germanium disulphide in I-42d, (110)-plane biaxial strain: -1.2% | GGA-PBEsol | softest optical mode frequency at q = 0 (negative if unstable): 88.49 1/cm
Rb3Y3NbS8 in R-3m | r2SCAN+rVV10 shifted to the HSE06 gap | n(E ⊥ c) at 589 nm: 2.37 | refractive index along the c axis at 589 nm: 2.17